Computed values

Calculations on AgCd₂GaSe₄ (silver cadmium gallium selenide) (I4̄2m) with an optimally tuned hybrid (PBE-based, with a spin-orbit correction) yield a calculated difference between the minimum direct gap and the fundamental gap with the optimally tuned hybrid functional of 0.00 eV.
With r2SCAN+rVV10, we obtain for monolayer PtSe2 on PdTe2 an unrelaxed interfacial cleavage energy of 0.294 J/m2, a height of the monolayer above the substrate surface of 3.239 angstrom, a contact work function of 4.801 eV and a sheet-induced vacuum level shift of 0.075 eV.